r2SCAN predicts that AlCr₄Se₈ (aluminum chromium selenide) (No. 216) (at T = 300 K) has a size of cubic forces relative to harmonic forces in per cent for classical thermal motion of 19, a percentage share of four-phonon interactions in the scattering of heat-conducting phonons of 6 and a coherences' conductivity κC as a percentage of total lattice thermal conductivity of 2.